First-principles data

DFT-r2SCAN predicts that Sr2Ca2SbBiO in I4mm (-2% uniaxial strain along [001]) has an average strain perpendicular to the loading direction of 0.382 %. DFT-r2SCAN predicts that HfZrTa2Ge2 in I4mm (+1% uniaxial strain along [110]) has an average strain perpendicular to the loading direction of -0.145 %. DFT-r2SCAN predicts that Cs$_{2}$PbCl$_{2}$At$_{2}$ in I4/mmm, No. 139 (-1% strain applied along the [110] axis) has an average strain perpendicular to the loading direction of 0.282 %. DFT-r2SCAN gives the zinc indium gallium oxide Zn$_{4}$InGaO$_{7}$ in P6$_{3}$/mmc, No. 194 (+3% strain applied along the [1$\bar{1}$00] axis) an average strain perpendicular to the loading direction of -1.033 %.